Computed values

At the DFT-r2SCAN level, IrZn15 (P-6m2) shows an E_hull of 28 meV per atom, a cohesive energy per atom of 1.90 eV per atom, a N(E_F) of 0.21 per eV per atom, a bare electronic specific heat coefficient γ of 7.7 mJ/(mol K²), a density of 8.75 g/cc and a formation energy with SOC of -0.076 eV per atom.
According to PBEsol+DMFT, Fe3Sn2 (R-3m) (+3% uniaxial strain along [0001], other dimensions held) has a linear specific heat coefficient γ of 131.50 mJ/(mol K²).
At the DFT-r2SCAN level, Ca3(SeO4)(TeO3)2 (P21) shows a C_v(50 K) of 70 J/(mol K), a C_v(100 K) of 157 J/(mol K), a C_v(200 K) of 256 J/(mol K), a C_v(298 K) of 309 J/(mol K), a C_v(600 K) of 368 J/(mol K) and a C_v(1000 K) of 387 J/(mol K).
According to DFT-r2SCAN, Au2Bi has a ΔV/V on formation from the elements of -10.1 %, a formation enthalpy of 5.16 kJ/mol, an energy above the convex hull of competing phases of 5.1 kJ/mol, a Young's modulus of 64.0 GPa, a B_0 of 111 GPa and a shear modulus G of 23 GPa.
According to r2SCAN+rVV10, AgCuHgGeTe4 (I-4) has an E_hull of 8 meV per atom, a cohesive energy per atom of 2.87 eV per atom, a N(E_F) of 0.03 per eV per atom, a bare electronic specific heat coefficient γ of 0.64 mJ/(mol K²), a density of 6.64 g/cc and a formation energy with SOC of -0.105 eV per atom.
According to DFT-r2SCAN, PdPt7Ge2Bi2 (I4/mmm) has an E_hull of 77 meV per atom, a cohesive energy per atom of 4.93 eV per atom, a N(E_F) of 0.50 per eV per atom, a bare electronic specific heat coefficient γ of 14.2 mJ/(mol K²), a density of 14.41 g/cc and a formation energy with SOC of -0.198 eV per atom.
At the DFT-r2SCAN level, ScMg8Pd6 (R-3) shows an E_hull of 69 meV per atom, a cohesive energy per atom of 3.39 eV per atom, a N(E_F) of 0.37 per eV per atom, a bare electronic specific heat coefficient γ of 13.2 mJ/(mol K²) and a density of 5.14 g/cc.
At the DFT-r2SCAN level, La8Pt5Au (I-4) shows an E_hull of 20 meV per atom, a cohesive energy per atom of 5.57 eV per atom, a N(E_F) of 1.00 per eV per atom, a bare electronic specific heat coefficient γ of 32.9 mJ/(mol K²), a density of 9.77 g/cc and a formation energy with SOC of -1.034 eV per atom.